DFT results

[r²SCAN + spin-orbit coupling] Bi2Ge3O9 (P63/m), electrons: (PF/τ)_max (300 K) = 11 ×10¹⁰ W/(m K² s), (PF/τ)_max (600 K) = 22 ×10¹⁰ W/(m K² s), (PF/τ)_max (900 K) = 28 ×10¹⁰ W/(m K² s)
[HSE06] AlCrSe3 (aluminum chromium selenide) (Cmc21), (010) face, terminated by Se over Se and Al, from the bulk band edges: valence band maximum below the vacuum level = 6.2 eV
[WC] ZnMnAsO (P4/nmm), spins parallel: computed energy band gap = 0.0 eV
[r2SCAN] Ti3Mn8Ga intermetallic (Cm): net magnetic moment μ = 0.0 μ_B/atom
[HISS] Pt9Al2Sn intermetallic (P-3m1): lowest zone-centre optic mode frequency (negative when imaginary) = 52.46 1/cm
[HSE06] LiGaUBr6 (P-31c): computed minimum direct band gap = 2.36 eV
[r2SCAN] SrY12Co6 (Im-3): zz component of the Y electric-field-gradient tensor in its principal axis system = -5.63 ×10²¹ V/m², EFG asymmetry parameter η at the Y site = 0.22, zz component of the Sr electric-field-gradient tensor in its principal axis system = 0.00 ×10²¹ V/m², zz component of the Co electric-field-gradient tensor in its principal axis system = -3.46 ×10²¹ V/m², EFG asymmetry parameter η at the Co site = 0.83, modulus of the cobalt nuclear quadrupole coupling e²Qq/h = 35.1 MHz
[r²SCAN+rVV10] Sb4Te3 (R-3m): formation energy = -0.1 eV atom⁻¹
[LDA] TlBiSTe (R3m): volume = 29 Å³/atom
[r2SCAN] Ba2MgSn intermetallic (Fm-3m): DOS at the Fermi level = 0.18 per eV per atom
[r²SCAN+rVV10] AuUI6 (gold uranium iodide) (C2/m): site-projected magnetic moment of Au = -0.18 μ_B, site-projected magnetic moment of U = 1.81 μ_B
[r²SCAN+rVV10] Ca3Sb2 (Pnma): hole effective mass along the c axis = 0.99 m_e, effective hole mass parallel to a = 2.2 m_e, m*h,b = 3.6 m_e